Simulation summary

Compound; Symmetry; Theory; Result
rock-salt BrRb; -; LDA; volume of the unit cell (8 atoms) 301.7 Å³
In5Pt11; P2/m; r2SCAN; "volume of the unit cell (Z = 1) 264.5 Å³; volume per atom 16.53 Å³"
kappa-carbide AlCCo3; -; r2SCAN; "volume of the unit cell 51.40 Å³; number of formula units Z 1; volume per atom 10.28 Å³"
B6PtZr4; Cmmm; r2SCAN; "volume of the unit cell 258.7 Å³; number of formula units Z 2"
CuSbSe; Pmn21; optB86b-vdW; "volume of the unit cell 128.2 Å³; number of formula units Z 2"
Cd2HgCu2S5; R3m; PBEsol; "volume of the unit cell (hexagonal axes) 637.3 Å³; number of formula units Z 3"
Ga2O6Sr3; I4/mmm; r2SCAN+rVV10; "volume of the unit cell 296.1 Å³; number of atoms in the cell 22"
Hf2KLaO6; I-42m; MACE-MPA-0+D3(BJ) (machine-learned potential); "volume of the unit cell 271.5 Å³; number of formula units Z 2"
AgBiMg2O4; Pmc21; PBE; "volume of the unit cell (16 atoms) 224.4 Å³; volume per atom 14.02 Å³"
AgAlY; P63/mmc; LDA; "volume of the unit cell 121.3 Å³; number of formula units Z 2; volume per atom 20.21 Å³"
Na2Se4SiZn; I-42m; r2SCAN+rVV10; "volume of the unit cell 354.9 Å³; number of formula units Z 2"
AlF5Sr; C2/c; PBE; "volume of the unit cell 423.4 Å³; number of formula units Z 4; volume per atom 15.12 Å³"
Cu3Ga2Ni3; Pmmm; PBEsol; "volume of the unit cell 91.28 Å³; number of atoms in the cell 8"
Tb8Cu3Te16; P1; r2SCAN+rVV10; "volume of the unit cell 767.3 Å³; number of atoms in the cell 27; volume per atom 28.42 Å³"
RbS2Y; R3m; PBEsol; volume of the unit cell (hexagonal axes, Z = 3) 318.5 Å³
Cr; Im-3m; r2SCANh; volume of the unit cell (2 atoms) 27.62 Å³
As2GeMg2P2Si; C2; PBEsol; volume of the unit cell (16 atoms) 361.5 Å³
BiSSbTe2; Cm; PET-OMat-S+D3(BJ) (machine-learned potential); "volume of the unit cell 595.4 Å³; number of formula units Z 4; volume per atom 29.77 Å³"
CoNi2Sc3; P4/mmm; r2SCAN; "volume of the unit cell 93.66 Å³; number of atoms in the cell 6; volume per atom 15.61 Å³"
perovskite KNiF3; Pm-3m; PBE0; "volume of the unit cell 65.30 Å³; number of atoms in the cell 5; volume per atom 13.06 Å³"
Na5Ca3Mn2Se10; C2/m; r2SCAN; volume of the unit cell (Z = 2) 958.0 Å³
Sc5Sn3; P63/mcm; revPBE; "volume of the unit cell 385.6 Å³; number of formula units Z 2"
Fe3Ga3HfIr3Ti2; Imm2; PBEsol; volume of the unit cell (24 atoms) 323.0 Å³
Ge3Sc5; P63/mcm; HSEsol; volume of the unit cell (16 atoms) 313.0 Å³
InGaAl3Sb5; Cm; r2SCAN; "volume of the unit cell 609.0 Å³; number of formula units Z 2; volume per atom 30.45 Å³"
YCuSe2; P2/m; PBEsol; volume of the unit cell (Z = 2) 177.3 Å³
KO3PdSm; C2/m; HSE06; "volume of the unit cell 368.2 Å³; number of atoms in the cell 24; volume per atom 15.34 Å³"
HfV2Ga4; I4/mmm; HSE03+SOC; "volume of the unit cell 212.3 Å³; number of atoms in the cell 14"
CoTi3; Pm-3m; RPBE; "volume of the unit cell (4 atoms) 62.16 Å³; volume per atom 15.54 Å³"
hcp Ni; P63/mmc; PET-OMat-S (machine-learned potential); "volume of the unit cell 21.63 Å³; number of atoms in the cell 2; volume per atom 10.81 Å³"
AlVGe2; R3m; PET-MAD-S 1.6 (machine-learned potential); volume of the unit cell (hexagonal axes, 12 atoms) 225.3 Å³
RbTe2Y; P63/mmc; r2SCAN; "volume of the unit cell (8 atoms) 301.1 Å³; volume per atom 37.64 Å³"